Calculated properties

crystal, symmetry, case, theory, remark, result
VPt4Si5, P3m1, -, PBEsol+DMFT, -, largest lasting moment of a d shell in the paramagnet 0.463 μB; largest instantaneous moment of a d shell 1.955 μB; mass enhancement of the quasiparticles 1.201
PdS2O5, C2/c, +2.4% biaxial strain in the (010) plane, PBEsol+DMFT, -, largest lasting moment of a d shell in the paramagnet 0.023 μB; largest instantaneous moment of a d shell 0.793 μB
TiInSn, Cmcm, -, PBEsol+DMFT, -, largest lasting moment of a d shell in the paramagnet 0.218 μB; largest instantaneous moment of a d shell 1.695 μB; mass enhancement of the quasiparticles 1.226
MgNiO2, Pmmm, -4.5% uniaxial strain along [001], PBEsol+DMFT, -, largest lasting moment of a d shell in the paramagnet 1.870 μB; largest instantaneous moment of a d shell 1.903 μB
ordered HfIrCoIn0.5Ga0.5, P-4m2, -, PBEsol+DMFT, -, largest lasting moment of a d shell in the paramagnet 0.788 μB; largest instantaneous moment of a d shell 1.548 μB
NiVO4, P2/c, -, PBEsol+DMFT, -, largest lasting moment of a d shell in the paramagnet 0.819 μB; largest instantaneous moment of a d shell 1.402 μB; mass enhancement of the quasiparticles 2.699
RuNi3Pt2, P3m1, -, PBEsol+DMFT, -, largest lasting moment of a d shell in the paramagnet 0.417 μB; largest instantaneous moment of a d shell 1.583 μB; mass enhancement of the quasiparticles 2.009
titanium monoxide, P-62m, -0.75% biaxial strain in the (0001) plane, PBEsol+DMFT, -, largest lasting moment of a d shell in the paramagnet 0.051 μB; largest instantaneous moment of a d shell 1.474 μB; mass enhancement of the quasiparticles 1.210
ZrPtNiZn, Imm2, -, PBEsol+DMFT, -, largest lasting moment of a d shell in the paramagnet 0.117 μB; largest instantaneous moment of a d shell 1.001 μB; mass enhancement of the quasiparticles 1.206
TiCoAl, P-62m, -, PBEsol+DMFT, -, largest lasting moment of a d shell in the paramagnet 0.263 μB; largest instantaneous moment of a d shell 1.615 μB; mass enhancement of the quasiparticles 1.440
VAg3, P6_3/mmc, -, PBEsol+DMFT, -, largest lasting moment of a d shell in the paramagnet 4.385 μB; largest instantaneous moment of a d shell 4.461 μB
W2V2CN3, Cmmm, -, PBEsol+DMFT, -, largest lasting moment of a d shell in the paramagnet 0.549 μB; largest instantaneous moment of a d shell 1.852 μB; mass enhancement of the quasiparticles 1.472
A15 Nb3Au, -, "vanadium substitutional on Nb, 16.7% V", PBEsol+DMFT, -, largest lasting moment of a d shell in the paramagnet 1.079 μB; largest instantaneous moment of a d shell 2.148 μB
B2 IrAl, Pm-3m, "Pd substituting for Al, 1 in 16", PBEsol+DMFT, -, largest lasting moment of a d shell in the paramagnet 0.021 μB; largest instantaneous moment of a d shell 0.704 μB
Sr2VInAl2S8, P-42m, -, PBEsol+DMFT, -, largest lasting moment of a d shell in the paramagnet 2.037 μB; largest instantaneous moment of a d shell 2.305 μB
LN-type zinc metatitanate, -, +2.25% shear strain between [0001] and [1-100], PBEsol+DMFT, -, largest lasting moment of a d shell in the paramagnet 0.000 μB; largest instantaneous moment of a d shell 1.169 μB
LaNiSnGe2, I4mm, -, PBEsol+DMFT, -, largest lasting moment of a d shell in the paramagnet 0.029 μB; largest instantaneous moment of a d shell 0.967 μB; mass enhancement of the quasiparticles 1.046
ScFeC2, P4/nmm, -, PBEsol+DMFT, -, largest lasting moment of a d shell in the paramagnet 0.517 μB; largest instantaneous moment of a d shell 1.792 μB; mass enhancement of the quasiparticles 1.577
HfFePd6, P4/mmm, -2.4% biaxial strain in the (001) plane, PBEsol+DMFT, -, largest lasting moment of a d shell in the paramagnet 2.987 μB; largest instantaneous moment of a d shell 3.090 μB
MnCoPtAl, F-43m, -, PBEsol+DMFT, -, largest lasting moment of a d shell in the paramagnet 3.648 μB; largest instantaneous moment of a d shell 3.788 μB
Ni2CuGa, P4/mmm, -, PBEsol+DMFT, -, largest lasting moment of a d shell in the paramagnet 0.043 μB; largest instantaneous moment of a d shell 0.978 μB; mass enhancement of the quasiparticles 1.292
W3VCN, Imm2, -, PBEsol+DMFT, -, largest lasting moment of a d shell in the paramagnet 0.152 μB; largest instantaneous moment of a d shell 1.790 μB; mass enhancement of the quasiparticles 1.115
Ti2CO, P4/mmm, -, PBEsol+DMFT, -, largest lasting moment of a d shell in the paramagnet 0.155 μB; largest instantaneous moment of a d shell 1.511 μB; mass enhancement of the quasiparticles 1.240
delta-tungsten mononitride, -, "Cr substitutional on W, 1 in 18", PBEsol+DMFT, -, largest lasting moment of a d shell in the paramagnet 3.253 μB; largest instantaneous moment of a d shell 3.564 μB
Heusler Co2MnGa, Fm-3m, -, PBEsol+DMFT, -, largest lasting moment of a d shell in the paramagnet 3.297 μB; largest instantaneous moment of a d shell 3.508 μB
L12 CrPd3, Pm-3m, -, PBEsol+DMFT, not the ground state, largest lasting moment of a d shell in the paramagnet 4.285 μB; largest instantaneous moment of a d shell 4.380 μB
Mn6Co5Ga, Cmmm, "(0 1 0) face, 6.0 Å film", PBEsol+DMFT, -, largest lasting moment of a d shell in the paramagnet 3.687 μB; largest instantaneous moment of a d shell 3.808 μB
Mg4MnPd5, P4/mmm, -, PBEsol+DMFT, not the ground state, largest lasting moment of a d shell in the paramagnet 3.944 μB; largest instantaneous moment of a d shell 4.018 μB
Cs4CrTe4, I-42m, -, PBEsol+DMFT, -, largest lasting moment of a d shell in the paramagnet 2.505 μB; largest instantaneous moment of a d shell 2.913 μB
VAu, P4/mmm, -, PBEsol+DMFT, -, largest lasting moment of a d shell in the paramagnet 1.136 μB; largest instantaneous moment of a d shell 2.271 μB; mass enhancement of the quasiparticles 2.073
Cu2MoSe4, Aem2, -, PBEsol+DMFT, -, largest lasting moment of a d shell in the paramagnet 0.322 μB; largest instantaneous moment of a d shell 1.814 μB; mass enhancement of the quasiparticles 1.190
RuCo2Ni, Cm, -, PBEsol+DMFT, -, largest lasting moment of a d shell in the paramagnet 0.603 μB; largest instantaneous moment of a d shell 1.587 μB; mass enhancement of the quasiparticles 1.839